Computed values

Crystal	Symmetry	Functional	G [GPa]	E [GPa]	Poisson's ratio	ρ_calc [g/cc]	Bulk modulus B [GPa]	Universal anisotropy index A^U
Sr2Mg2Pd	C2/c	r2SCAN	12.1	31.8	0.32	3.64	28.9	0.90